Simulation summary

Task: estimate the r²SCAN+rVV10 result for CsAgZn12Al2 (P321).
Answer: bulk modulus B 59 GPa

Task: estimate the PET-OMat-S (machine-learned potential) result for tetragonal Cs2RbIrF6 (I4/m).
Answer: bulk modulus B 33 GPa

Task: estimate the r²SCAN result for tetragonal BaRu2Sb2 (I4/mmm).
Answer: bulk modulus B 62 GPa

Task: estimate the r²SCAN result for orthorhombic MgIrZn (Imma).
Answer: bulk modulus B 141 GPa